NiPt₂ (space group C2/m, monoclinic); r2SCAN+SOC; MAE density: 3.46 MJ/m³; magnetocrystalline energy: 0.91 meV per magnetic atom
Co₂Ir (space group C2/m, monoclinic); r2SCAN+SOC; MAE density: 15.7 MJ/m³; magnetocrystalline energy: 1.8 meV per magnetic atom; μ₀H_K: 26 T; dimensionless magnetic hardness (κ): 2.91; upper bound on (BH)_max: 465 kJ/m³; spin-only magnetisation: 1.53 T
VCrPt₆ (space group P6̄m2, hexagonal); r2SCAN+SOC; MAE density: 1.92 MJ/m³; magnetocrystalline energy: 0.71 meV per magnetic atom; spin-only magnetisation: 0.11 T
Fe4Ir (space group I4/m); r2SCAN+SOC; MAE density: -4.38 MJ/m³; magnetocrystalline energy: -0.43 meV per magnetic atom; spin-only magnetisation: 2.25 T
MnCoP₂ (space group P2₁/m, monoclinic); r2SCAN+SOC; MAE density: 0.15 MJ/m³; magnetocrystalline energy: 0.044 meV per magnetic atom
WCrAl (space group Pnma); r2SCAN+SOC; MAE density: 1.53 MJ/m³; magnetocrystalline energy: 0.41 meV per magnetic atom
Ni₈Al (space group I4/mmm, tetragonal); r2SCAN+SOC; MAE density: -0.28 MJ/m³; magnetocrystalline energy: -0.021 meV per magnetic atom; spin-only magnetisation: 0.49 T
La₃FeWO₆S₃ (space group P6₃/m, hexagonal); r2SCAN+SOC; MAE density: -0.11 MJ/m³; magnetocrystalline energy: -0.14 meV per magnetic atom
krausite (KFe(SO₄)₂·H₂O); r2SCAN+SOC; MAE density: 0.075 MJ/m³; magnetocrystalline energy: 0.084 meV per magnetic atom
MgRhF6 (space group P312); r2SCAN+SOC; MAE density: -9.09 MJ/m³; magnetocrystalline energy: -5.3 meV per magnetic atom
MnFe(BO3)2 (space group P-1); r2SCAN+SOC; MAE density: 1.19 MJ/m³; magnetocrystalline energy: 0.34 meV per magnetic atom; spin-only magnetisation: 0.13 T
MnRu₃ (space group P6₃/mmc, hexagonal); r2SCAN+SOC; MAE density: -0.54 MJ/m³; magnetocrystalline energy: -0.18 meV per magnetic atom; spin-only magnetisation: 0.25 T
MgFePd₁₄ (space group P4/mmm, tetragonal); r2SCAN+SOC; MAE density: -0.34 MJ/m³; magnetocrystalline energy: -0.50 meV per magnetic atom; spin-only magnetisation: 0.34 T
Hf₂Mn₂In (space group Cmmm, orthorhombic); r2SCAN+SOC; MAE density: 4.10 MJ/m³; magnetocrystalline energy: 1.2 meV per magnetic atom
HfCo (space group Cmcm, orthorhombic); r2SCAN+SOC; MAE density: 1.40 MJ/m³; magnetocrystalline energy: 0.28 meV per magnetic atom
BaMnCl₄ (space group I4₁/amd, tetragonal); r2SCAN+SOC; MAE density: -0.021 MJ/m³; magnetocrystalline energy: -0.026 meV per magnetic atom
Mn₆Ge₂CN (space group P4̄m2, tetragonal); r2SCAN+SOC; MAE density: 0.17 MJ/m³; magnetocrystalline energy: 0.023 meV per magnetic atom
Mn₄Pd₅Zn (space group P4/mmm, tetragonal); r2SCAN+SOC; MAE density: -0.28 MJ/m³; magnetocrystalline energy: -0.062 meV per magnetic atom
Mg₂FeRh₄Sn (space group P4/mmm, tetragonal); r2SCAN+SOC; MAE density: -0.28 MJ/m³; magnetocrystalline energy: -0.20 meV per magnetic atom; spin-only magnetisation: 0.46 T
ZrNbFe₄ (space group P3̄m1, trigonal); r2SCAN+SOC; MAE density: -0.71 MJ/m³; magnetocrystalline energy: -0.095 meV per magnetic atom; spin-only magnetisation: 1.10 T
FeNi (space group I41/amd); r2SCAN+SOC; MAE density: -1.14 MJ/m³; magnetocrystalline energy: -0.080 meV per magnetic atom; spin-only magnetisation: 1.90 T; vs experimental value: FeNi (L1_0, P4/mmm): magnetic anisotropy constant = 1.3 MJ/m³ (298 K); FeNi (Fm-3m): saturation magnetisation = 1.6 T (nominal composition, typical value)
MgMnAu₄ (space group P4/mmm, tetragonal); r2SCAN+SOC; MAE density: -1.38 MJ/m³; magnetocrystalline energy: -0.89 meV per magnetic atom
RbFeMo₂O₈ (space group P3̄, trigonal); r2SCAN+SOC; MAE density: -0.17 MJ/m³; magnetocrystalline energy: -0.22 meV per magnetic atom
ZrNb₂Co₉ (space group R3̄m, rhombohedral); r2SCAN+SOC; MAE density: 2.38 MJ/m³; magnetocrystalline energy: 0.26 meV per magnetic atom; μ₀H_K: 5.8 T; dimensionless magnetic hardness (κ): 1.69; upper bound on (BH)_max: 210 kJ/m³; spin-only magnetisation: 1.03 T